Simulation summary

## intermetallic FeIr7 (No. 123)
r2SCAN results
incompressibility: 339 GPa

## Sn3Cd3Se2Te4 (No. 12)
PBEsol results
incompressibility: 53 GPa

## LiCa2O2Br (No. 166)
PBEsol results
incompressibility: 60 GPa

## Y3Zn2 (P4/mmm)
r2SCAN results
incompressibility: 56 GPa